DFT results

| formula | symmetry | functional | density of states within about 0.2 eV of the Fermi level [states/eV per atom] |
|---|---|---|---|
| IrO2 | P42/mnm | PBE | 0.499 |